Formula; Space group; Theory; Conventional cell volume (hexagonal axes) [Å³]; Number of formula units Z
Sn2Si2Ge; R3m; r²SCAN; 788.9; 6